indium tantalum fluoride InTaF6 (R-3)
functional: DFT-PBEsol
remark: doubtful
hole effective mass (harmonic mean over directions): 1.230 m_e

cubic O3Y2, Al incorporated on the Y sublattice next to N incorporated on the O sublattice
functional: hybrid DFT (HSE06)
binding energy of the complex (Fermi level at the host's own trapped hole's level, energy cost of separating the pair): 0.95 eV
binding energy of the complex (EF at midgap, energy cost of separating the pair): 0.28 eV
binding energy of the complex (EF at the CBM, energy cost of separating the pair): -0.07 eV
binding energy of the complex (neutral pair from neutral constituents, energy cost of separating the pair): 0.63 eV

Cu2PdSn intermetallic (Pmn21), neutral Sn vacancy defect, supercell of 32 atoms
functional: DFT (r2SCAN)
mean outward displacement of first-shell atoms from the defect site: -0.065 Å
largest displacement of a host atom: 0.151 Å

Bi4SbY5 (Immm), neutral Bi vacancy defect (site 2 of 2), supercell of 30 atoms
functional: DFT (r2SCAN)
mean outward displacement of first-shell atoms from the defect site: 0.035 Å
largest displacement of a host atom: 0.043 Å

Au2Cd3 intermetallic (P-3m1)
functional: DFT (r2SCAN)
ρ: 11.44 g/cm^3
average nearest-neighbor distance ⟨dNN⟩: 2.780 Å
lattice parameter a: 4.641 Å
c: 5.691 Å
mean Au-site bond distance (CN = 11): 2.963 Å

B1 BaO, under 4 GPa pressure
functional: DFT (LDA)
relative permittivity εr (electronic contribution, averaged over directions): 4.327
orientationally averaged refractive index in the long-wavelength limit: 2.080
refractive index difference ne − no: 0.000
expt.: BaO (Fm-3m) at ambient pressure: electronic permittivity 3.9 (square of refractive index), refractive index 1.98 (at 589.3 nm, 293 K)

V2CrTe6 (C2/m)
functional: rev-vdW-DF2
remark: doubtful
volume per atom: 24.5 Å3/atom

Ba4PoSeI2 (P2/m)
functional: hybrid DFT (HSE06)
calculated bandgap energy: 0.00 eV

YCo4Sn12 intermetallic (Im-3)
functional: DFT (r2SCAN)
density of states at the Fermi energy: 0.53 per eV per atom

GeN2STi4 (P-6m2)
functional: DFT (r2SCAN)
hyperbolic bandwidth: 0.00 eV
absorptive part ε2 of the interband dielectric function averaged from 800 to 2500 nm: 37

potassium calcium indium chloride KCaInCl6 (P-31c)
functional: r2SCAN+rVV10
calculated bandgap energy: 4.50 eV

barium ytterbium manganese oxide Ba4YbMn3O12 (R-3m)
functional: r2SCAN+U
μ0M: 0.043 T
spin polarization at EF: 93 %